hausmannite (Mn3O4)
functional: r²SCAN+U
average linear thermal expansion coefficient at 100 K: 2.5 ppm/°C
average linear thermal expansion coefficient at 200 K: 5.6 ppm/°C
average linear thermal expansion coefficient at 300 K: 7.1 ppm/°C
average linear thermal expansion coefficient at 400 K: 7.8 ppm/°C
average linear thermal expansion coefficient at 500 K: 8.2 ppm/°C
average linear thermal expansion coefficient at 700 K: 8.6 ppm/°C
measured: linear thermal expansion coefficient 8.8 10⁻⁶/K (298 to 1073 K)